DFT results

## RaSrCaSeO6 in F-43m
r²SCAN results
⟨q<sub>Bader</sub>⟩(Ra): 1.61 e
⟨q<sub>Bader</sub>⟩(Sr): 1.65 e
⟨q<sub>Bader</sub>⟩(Ca): 1.57 e
⟨q<sub>Bader</sub>⟩(Se): 2.89 e
⟨q<sub>Bader</sub>⟩(O): -1.29 e

## tetragonal NpNi<sub>2</sub>Si<sub>2</sub> in I4/mmm, #139
r²SCAN results
⟨q<sub>Bader</sub>⟩(Np): 1.49 e
⟨q<sub>Bader</sub>⟩(Ni): -0.53 e
⟨q<sub>Bader</sub>⟩(Si): -0.22 e

## monoclinic Rh<sub>2</sub>Al<sub>8</sub>Si in C2/m, #12
r²SCAN results
⟨q<sub>Bader</sub>⟩(Si): -2.19 e

## orthorhombic Ca<sub>3</sub>Mg<sub>4</sub>Si<sub>4</sub> in Immm, #71
r²SCAN results
⟨q<sub>Bader</sub>⟩(Ca): 1.35 e
⟨q<sub>Bader</sub>⟩(Mg): 1.50 e
⟨q<sub>Bader</sub>⟩(Si): -2.51 e

## tetragonal LuCoGa<sub>5</sub> in P4/mmm, #123
r²SCAN results
⟨q<sub>Bader</sub>⟩(Lu): 1.45 e
⟨q<sub>Bader</sub>⟩(Co): -0.57 e
⟨q<sub>Bader</sub>⟩(Ga): -0.18 e

## monoclinic LaAsO<sub>3</sub> in P2<sub>1</sub>/c, #14
r²SCAN results
⟨q<sub>Bader</sub>⟩(La): 2.22 e
⟨q<sub>Bader</sub>⟩(As): 1.72 e
⟨q<sub>Bader</sub>⟩(O): -1.31 e

## hexagonal V<sub>4</sub>GaC<sub>2</sub>S in P-6m2, #187
r²SCAN results
⟨q<sub>Bader</sub>⟩(V): 1.34 e
⟨q<sub>Bader</sub>⟩(Ga): -0.62 e
⟨q<sub>Bader</sub>⟩(C): -1.79 e
⟨q<sub>Bader</sub>⟩(S): -1.15 e

## monoclinic Rb<sub>4</sub>AsH in C2/c, #15
r²SCAN+rVV10 results
⟨q<sub>Bader</sub>⟩(Rb): 0.68 e
⟨q<sub>Bader</sub>⟩(As): -1.94 e
⟨q<sub>Bader</sub>⟩(H): -0.80 e

## cubic Cs<sub>3</sub>NbPo<sub>4</sub> in I-43m, #217
r²SCAN+rVV10 results
⟨q<sub>Bader</sub>⟩(Cs): 0.75 e
⟨q<sub>Bader</sub>⟩(Nb): 1.25 e
⟨q<sub>Bader</sub>⟩(Po): -0.87 e

## orthorhombic FeGe<sub>2</sub>O<sub>4</sub> in Imma, #74
r²SCAN+U results
⟨q<sub>Bader</sub>⟩(Fe): 1.44 e
⟨q<sub>Bader</sub>⟩(Ge): 1.89 e
⟨q<sub>Bader</sub>⟩(O): -1.31 e

## monoclinic Y<sub>3</sub>Mg<sub>2</sub>Zn<sub>2</sub> in C2/m, #12
r²SCAN results
⟨q<sub>Bader</sub>⟩(Y): 1.20 e
⟨q<sub>Bader</sub>⟩(Mg): 0.30 e
⟨q<sub>Bader</sub>⟩(Zn): -2.10 e

## Mn3Al4Si2 in C2
r²SCAN results
⟨q<sub>Bader</sub>⟩(Mn): -0.98 e
⟨q<sub>Bader</sub>⟩(Al): 1.28 e
⟨q<sub>Bader</sub>⟩(Si): -1.10 e

## monoclinic Rb<sub>2</sub>SrCeBr<sub>8</sub> in P2/m, #10
r²SCAN+rVV10 results
⟨q<sub>Bader</sub>⟩(Rb): 0.86 e
⟨q<sub>Bader</sub>⟩(Sr): 1.60 e
⟨q<sub>Bader</sub>⟩(Ce): 2.06 e
⟨q<sub>Bader</sub>⟩(Br): -0.67 e

## rhombohedral Ag<sub>3</sub>Sc<sub>3</sub>AlSe<sub>8</sub> in R-3m, #166
r²SCAN results
⟨q<sub>Bader</sub>⟩(Ag): 0.47 e
⟨q<sub>Bader</sub>⟩(Sc): 1.79 e
⟨q<sub>Bader</sub>⟩(Al): 2.22 e
⟨q<sub>Bader</sub>⟩(Se): -1.13 e

## TlSb(CO3)2 in C2/c
r²SCAN+rVV10 results
⟨q<sub>Bader</sub>⟩(Tl): 0.84 e
⟨q<sub>Bader</sub>⟩(Sb): 2.06 e
⟨q<sub>Bader</sub>⟩(C): 2.32 e
⟨q<sub>Bader</sub>⟩(O): -1.26 e

## monoclinic Sc<sub>2</sub>HfTe<sub>4</sub> in C2/m, #12
r²SCAN+rVV10 results
⟨q<sub>Bader</sub>⟩(Sc): 1.58 e
⟨q<sub>Bader</sub>⟩(Hf): 1.49 e
⟨q<sub>Bader</sub>⟩(Te): -1.16 e

## Y2(SeO3)3 in P63/m
r²SCAN results
⟨q<sub>Bader</sub>⟩(Y): 2.33 e
⟨q<sub>Bader</sub>⟩(Se): 2.12 e
⟨q<sub>Bader</sub>⟩(O): -1.23 e

## Tl2Ho2USe6 in C2/m
r²SCAN+rVV10 results
⟨q<sub>Bader</sub>⟩(Tl): 0.60 e
⟨q<sub>Bader</sub>⟩(Ho): 1.88 e
⟨q<sub>Bader</sub>⟩(U): 1.98 e
⟨q<sub>Bader</sub>⟩(Se): -1.16 e

## LaSc3S6 in P21/m
r²SCAN results
⟨q<sub>Bader</sub>⟩(La): 1.90 e
⟨q<sub>Bader</sub>⟩(Sc): 1.89 e
⟨q<sub>Bader</sub>⟩(S): -1.26 e

## monoclinic Y<sub>2</sub>Sc<sub>3</sub>Pt<sub>4</sub> in P2<sub>1</sub>/c, #14
r²SCAN results
⟨q<sub>Bader</sub>⟩(Y): 1.76 e
⟨q<sub>Bader</sub>⟩(Sc): 1.60 e
⟨q<sub>Bader</sub>⟩(Pt): -2.08 e

## orthorhombic SrMgAu in Pnma, #62
r²SCAN results
⟨q<sub>Bader</sub>⟩(Sr): 1.32 e
⟨q<sub>Bader</sub>⟩(Mg): 1.25 e
⟨q<sub>Bader</sub>⟩(Au): -2.57 e

## orthorhombic ZrNiRhAu in Pmmm, #47
r²SCAN results
⟨q<sub>Bader</sub>⟩(Zr): 1.76 e
⟨q<sub>Bader</sub>⟩(Ni): -0.19 e
⟨q<sub>Bader</sub>⟩(Rh): -0.69 e
⟨q<sub>Bader</sub>⟩(Au): -0.88 e

## tetragonal BaZn<sub>4</sub>Ge<sub>3</sub> in P4/mmm, #123
r²SCAN results
⟨q<sub>Bader</sub>⟩(Ba): 1.22 e
⟨q<sub>Bader</sub>⟩(Zn): 0.22 e
⟨q<sub>Bader</sub>⟩(Ge): -0.70 e

## monoclinic Ba<sub>5</sub>Ga<sub>4</sub> in C2/m, #12
r²SCAN results
⟨q<sub>Bader</sub>⟩(Ba): 0.96 e
⟨q<sub>Bader</sub>⟩(Ga): -1.20 e